Simulation summary

1. Ca2SnO4 (space group Pbam): PBE unit-cell volume (14 atoms) 190.6 Å³
2. N1 Zn1 Zr2 (space group No. 166): r²SCAN unit-cell volume (hexagonal axes) 193.0 Å³, number of atoms in the cell 12